Pt (Fm-3m), element: Pt / PBEsol, harmonic / phonon entropy at 298 K calculated with the PBEsol functional: 40.2 J/(mol K) / phonon band centre of the Pt sublattice (DFT-PBEsol): 122 cm^-1 / mean force constant of Pt (PBEsol): 191 N/m / single-axis r.m.s. vibration amplitude of platinum at 0 K calculated with the PBEsol functional: 0.02887 Å / single-axis r.m.s. vibration amplitude of platinum at 298 K calculated with the PBEsol functional: 0.069 Å [experiment: standard entropy = 41.8 J/(mol K) (fcc, 298 K)]